Computed values

Crystal	Space group	Functional	Result
MgGeSSe	R3m, #160	DFT (PBEsol)	volume of the conventional unit cell (hexagonal axes) 245.8 Å³; number of formula units Z 3; volume per atom 20.48 Å³
L12 PdAu3	Pm-3m	DFT (PBEsol)	volume of the conventional unit cell 65.41 Å³; number of formula units Z 1
Be4GeO6	P3, #143	hybrid DFT (HSE06)	volume of the conventional unit cell 93.83 Å³; number of formula units Z 1; volume per atom 8.530 Å³
Si2TeS	P1, #1	r2SCAN+rVV10	volume of the conventional unit cell (24 atoms) 620.9 Å³; volume per atom 25.87 Å³
Mg3Pt6CoNi2	C2/m, #12	SOGGA	volume of the conventional unit cell 330.4 Å³; number of atoms in the cell 24
Zr9O2N4	C2/m, #12	DFT (r2SCAN)	volume of the conventional unit cell (30 atoms) 435.9 Å³; volume per atom 14.53 Å³
LiMgHgSb	F-43m	WC	volume of the conventional unit cell (Z = 4) 333.9 Å³
CsRb3Cd2Sn2Te8	P222, #16	DFT (PBEsol)	volume of the conventional unit cell 572.5 Å³; number of atoms in the cell 16; volume per atom 35.78 Å³